Computed values

When triclinic As2 Co2 O8 Sr1 (#2) is calculated with r2SCAN+U, the bulk modulus B_0 is 73 GPa.
When an In vacancy in orthorhombic SrIn2Se4 (strontium indium selenide) (#70) (site multiplicity 32, Wyckoff letter h, frac. coords 0.09 0.0 0.95) is calculated with DFT-HSE06 (remark: further charges may be stable), the ε(-/+) − E_v is 1.23 eV, the E_c − ε(-/+) is 1.32 eV, the ε(3-/-) − E_v is 1.78 eV and the E_c − ε(3-/-) is 0.77 eV.
When rhombohedral Ag2 Cl6 K1 Sb1 (#148) is calculated with optB86b-vdW (remark: doubtful: it includes the strain energy of another functional's geometry), the ΔH_f is -1.05 eV/atom.
When rhombohedral Br1 Cs1 F6 (#166) is calculated with TM (remark: doubtful), the electron band mass is 2.79 m_0.